* beta-Y2Si2O7 (space group C2/m): SevenNet-0+D3(BJ) (machine-learned potential) unit cell volume (22 atoms) 290.6 Å³
* MgZnGeO$_{4}$ (space group C2/m): PBE unit cell volume (Z = 4) 322.8 Å³